Calculated properties

SevenNet-0+D3(BJ) (machine-learned potential) gives wurtzite MgTe (P6$_{3}$mc, no. 186) a unit-cell volume (Z = 2) of 132.1 Å³.
r²SCAN+rVV10 gives tetragonal Hf$_{2}$Zn (I4/mmm, no. 139) a unit-cell volume (Z = 2) of 115.8 Å³.
r²SCAN gives monoclinic BaPbHfTiS$_{6}$ (P2$_{1}$/m, no. 11) a unit-cell volume of 463.6 Å³ and a number of atoms in the cell of 20.
r²SCAN gives monoclinic AuSi$_{4}$P$_{2}$ (C2/m, no. 12) a unit-cell volume (14 atoms) of 250.3 Å³.
r²SCAN+U gives rhombohedral CuInGaO$_{4}$ (R3m, no. 160) a unit-cell volume (hexagonal axes, 21 atoms) of 242.6 Å³ and a volume per atom of 11.55 Å³.
r²SCAN gives rhombohedral Ga$_{6}$AlP$_{3}$Sb$_{4}$ (R3m, no. 160) a unit-cell volume (hexagonal axes, Z = 3) of 1056 Å³.
PBEsol predicts that rhombohedral WRu$_{3}$ (R-3m, no. 166) has a unit-cell volume (hexagonal axes) of 170.2 Å³ and a number of formula units Z of 3.
r²SCAN+rVV10 gives orthorhombic LuSbSe$_{3}$ (Pnma, no. 62) a unit-cell volume (Z = 4) of 503.4 Å³.
r²SCANh gives tetragonal ordered Hg$_{0.75}$Cd$_{0.25}$S (I-42m, no. 121) a unit-cell volume (16 atoms) of 410.7 Å³ and a volume per atom of 25.67 Å³.
r²SCAN+rVV10 predicts that trigonal CaMg$_{4}$ZnP$_{4}$ (P3m1, no. 156) has a unit-cell volume (Z = 1) of 196.9 Å³.
PET-OMAD-S (machine-learned potential) predicts that rhombohedral ordered Ge$_{0.375}$Si$_{0.625}$ (R3m, no. 160) has a unit-cell volume (hexagonal axes) of 501.8 Å³ and a number of atoms in the cell of 24.
PET-OMAD-S (machine-learned potential) gives monoclinic ordered W$_{0.6}$Mo$_{0.4}$ (C2/m, no. 12) a unit-cell volume (10 atoms) of 155.7 Å³.
r²SCAN gives tetragonal LuFe$_{2}$Si$_{2}$ (I4/mmm, no. 139) a unit-cell volume (10 atoms) of 149.6 Å³.
PET-OMat-S (machine-learned potential) predicts that rhombohedral SrZn$_{2}$In (R3m, no. 160) has a unit-cell volume (hexagonal axes, 12 atoms) of 310.8 Å³.
MACE-MPA-0 (machine-learned potential) predicts that ScNbAlGaSb2 (Cm) has a unit-cell volume of 480.2 Å³, a number of atoms in the cell of 24 and a volume per atom of 20.01 Å³.
PET-OMAD-S (machine-learned potential) gives trigonal La$_{2}$ScIn$_{9}$ (P-3m1, no. 164) a unit-cell volume (12 atoms) of 295.7 Å³.